Ge6Sb3As [Pm]; HSE06+D3; magnetic moment 0.00 μB per atom